## BeMg₃SeS₃ (#8)
GGA-PBEsol results
elastic Debye temperature: 351.6 K

## La₂IrAg (#123)
HSE results
elastic Debye temperature: 188.7 K

## IrSnS (#14)
GGA-PBEsol results
elastic Debye temperature: 362.7 K

## Cd₃SbBr₃ (#6), on the lattice of Cd3SbI3
r²SCAN results
elastic Debye temperature: 122.4 K

## B2 MoW (Pm-3m), 1 + 1 superlattice
GGA-PBEsol results
elastic Debye temperature: 413.1 K

## BeCd₃S₂Te₂ (#8)
GGA-PBEsol results
elastic Debye temperature: 203.9 K

## ZrAlB₄ (#51), 2 + 2 superlattice
GGA-PBEsol results
elastic Debye temperature: 899.5 K

## V₄Cr₅ (#12)
SevenNet-l3i5 (machine-learned potential) results
elastic Debye temperature: 426.2 K

## Ca₃Cu₂O₅ (#71)
GGA-PBEsol results
elastic Debye temperature: 564.0 K

## Sr₂AuAl (#160)
WC results
elastic Debye temperature: 131.9 K

## Zn2Pb2Bi3As (C2)
HSE results
elastic Debye temperature: 155.9 K

## Al₂TaNbO₈ (#71)
MACE-MPA-0+D3(BJ) (machine-learned potential) results
elastic Debye temperature: 647.4 K

## Mg₃PCl₃ (#6)
HSE results
elastic Debye temperature: 247.8 K